{"formula": "Mn6FeNi", "sg": "#200", "xc": "r2SCAN", "remark": "doubtful", "conventional cell volume [Å³]": 83.07, "number of formula units Z": 1}
{"formula": "orthorhombic Cr7C3", "xc": "PBEsol", "cell volume [Å³]": 363.6, "number of atoms in the cell": 40}
{"formula": "RbNa2SbO4", "sg": "#121", "xc": "MACE-MPA-0+D3(BJ) (machine-learned potential)", "cell volume [Å³]": 273.2, "number of atoms in the cell": 16, "volume per atom [Å³]": 17.07}
{"formula": "HgCuTa2O6", "sg": "R32", "xc": "PBE", "unit cell volume (hexagonal axes, Z = 3) [Å³]": 368.5}
{"formula": "NiZnP2", "sg": "Cmcm", "xc": "r2SCAN", "volume of the conventional unit cell [Å³]": 266.4, "number of atoms in the cell": 16, "volume per atom [Å³]": 16.65}
{"formula": "ordered GaAs0.875Sb0.125", "sg": "#115", "xc": "GFN1-xTB (tight binding)", "unit-cell volume (16 atoms) [Å³]": 395.5}
{"formula": "Mg2SiO4", "sg": "#164", "xc": "PBE", "cell volume (Z = 2) [Å³]": 151.5}
{"formula": "Hf3GeO8", "sg": "#121", "xc": "r2SCAN", "volume of the unit cell (24 atoms) [Å³]": 259.4}
{"formula": "Cs2CuH5", "sg": "I4mm", "xc": "r2SCAN", "cell volume [Å³]": 348.2, "number of atoms in the cell": 16}
{"formula": "Fe2Au4Pd3", "sg": "#12", "xc": "PET-OMat-S (machine-learned potential)", "unit cell volume [Å³]": 285.5, "number of formula units Z": 2}
{"formula": "ZrNbSb", "sg": "#62", "xc": "r2SCAN", "volume of the unit cell (12 atoms) [Å³]": 251.5}
{"formula": "B32 NaIn", "xc": "PBEsol", "volume of the conventional unit cell [Å³]": 390.9, "number of atoms in the cell": 16}
{"formula": "In4NPSb2", "sg": "#160", "xc": "MACE-MPA-0 (machine-learned potential)", "unit cell volume (hexagonal axes, 24 atoms) [Å³]": 674.0}
{"formula": "ZnInNO", "sg": "#26", "xc": "PBEsol", "unit cell volume (8 atoms) [Å³]": 110.3}
{"formula": "Y14Ag2IrO14I19", "sg": "#2", "xc": "r2SCAN", "unit-cell volume (50 atoms) [Å³]": 1334, "volume per atom [Å³]": 26.69}
{"formula": "Zn3Pt3Si2", "sg": "#47", "xc": "MACE-MPA-0 (machine-learned potential)", "unit-cell volume [Å³]": 114.0, "number of atoms in the cell": 8}